Computed values

According to r2SCAN, MoNiP3W (space group C2/m) has a cell volume V (24 atoms) of 336.0 Å³.
At the r2SCAN level, Hf2IrRh (space group Cmcm) shows a cell volume V of 283.2 Å³ and a number of atoms in the cell of 16.
At the SevenNet-0 (machine-learned potential) level, Li3Na2O4Ru (space group C2) shows a volume of the conventional unit cell of 240.0 Å³, a number of formula units Z of 2 and a volume per atom of 12.00 Å³.
According to r2SCAN+rVV10, Hg2InKS4 (space group I222) has a cell volume (Z = 2) of 427.8 Å³.
According to HSE06, AgIrO8P2 (space group P-1) has a unit-cell volume (12 atoms) of 147.7 Å³.
According to LDA, C (space group R-3m) has a conventional cell volume (hexagonal axes, 12 atoms) of 106.5 Å³ and a volume per atom of 8.879 Å³.
According to r2SCAN+U, InTiVF6 (space group C2/c) has a cell volume V of 610.9 Å³ and a number of atoms in the cell of 36.
According to r2SCAN, GaLaPdZn2 (space group Imm2) has a unit cell volume of 194.9 Å³, a number of atoms in the cell of 10 and a volume per atom of 19.49 Å³.